DFT-PBEsol gives NiAgRh2 in I4/mmm a second-order elastic constant C12 of 197.5 GPa, a second-order elastic constant C13 of 172.8 GPa, a second-order elastic constant C33 of 261.0 GPa, a second-order elastic constant C44 of 103.1 GPa, a maximum local spin moment of 0.540 μ_B and an isotropically averaged Drude plasma energy of 5.930 eV.